Computed values

When LaCu2Ga (space group P63/mmc) is calculated with LAK, the density of states within about 0.2 eV of the Fermi level is 0.760 states/eV per atom.
We ran HSE06 on LuScMn₄C₄ (space group F222) (+1.2% equibiaxial strain in (001)) and found that its density of states within about 0.2 eV of the Fermi level is 0.290 states/eV per atom, its energy relative to the unstrained cell is 3.688 meV/atom and its mean in-plane stress, positive in tension is 4.599 GPa.